| Crystal | Space group | Case | Method | Remark | Result | lab value |
|---|---|---|---|---|---|---|
| calcium manganese germanium garnet (Ca3Mn2Ge3O12) | I4_1/a | - | r2SCAN+U shifted to the HSE06 gap | - | refractive index at long wavelengths 1.91; electronic permittivity 3.65; refractive index at 589 nm 1.97; birefringence at long wavelengths 0.010; birefringence at 589 nm 0.015; Abbe number 15 | size of the birefringence = 0.011 (tetragonal garnet, single crystal, at 632.8 nm, nz - ny, light along [100], low temperature antiferromagnetic state, approximate) |
| Ga4NbTi5 | P4/mmm | - | DFT (r2SCAN) | elastically unstable | density 6.32 g/cm³ | - |
| zinc selenide (ZnSe) | - | As_i migration, -1 charge state | CCSD(T) embedded in RPA+ | In r2SCAN, at the highest saddle, a mostly filled level lies 0.18 eV above the host's conduction edge, so with that method's gap the defect may not hold this charge there; this method missed its lab check | migration barrier (in all three dimensions) 0.78 eV | - |
| CoTmGe2 | Cmcm | - | DFT (r2SCAN) | - | field gradient Vzz (Co) 0.36 ×10²¹ V/m²; field gradient's asymmetry (Co) 0.49; quadrupole coupling size (Co) 3.66 MHz; highest NQR line (Co) 0.765 MHz | - |
| ZrY3O | Pm-3m | - | MS-PBEl | - | density of states within about 0.2 eV of the Fermi level 1.266 states/eV per atom | - |
| B1 MgO (100) contacted by cubic LaSe (100) | - | - | r2SCAN+rVV10 with HSE06 band edges | this method failed a lab check: a barrier's change between two metals on one substrate | electron barrier 1.97 eV; hole barrier 4.72 eV | - |
| GaCuPt6 | Fm-3m | - | DFT (r2SCAN) | - | plasma frequency 4.69 eV; rms Fermi velocity 3.45 ×10⁵ m/s; resistivity times mean free path 8.45 ×10⁻¹⁶ Ω m² | - |
| InYBa3Sb4 | Pna2_1 | - | DFT (r2SCAN) | - | formation energy -1.12 eV/atom | - |
| RhSrAs2 | Imm2 | - | DFT (r2SCAN) | - | theoretical band gap 0.00 eV | - |
| Sn3Pb2S8 | C2/m | - | hybrid DFT (HSE06) | - | theoretical least direct gap 1.81 eV; theoretical band gap with spin-orbit coupling 1.17 eV; theoretical least direct gap with spin-orbit coupling 1.76 eV | - |
| silica (SiO2) | Cm | - | DFT (r2SCAN) | - | density 1.77 g/cm³; energy above competing phases 21 meV/atom; cohesive energy 6.45 eV/atom | SiO2 (hexagonal): density = 2650 kg/m³ (298 K); SiO2 (phase not stated): cohesive energy = 6.24 eV per atom (atomization enthalpy at 298 K, from measured heats, thermochemical cycle) |
| BaAg(SeO4)2 | P-1 | - | DFT (r2SCAN) | - | energy above hull 46 meV/atom; cohesive energy 3.86 eV/atom; density 4.99 g/cm³ | - |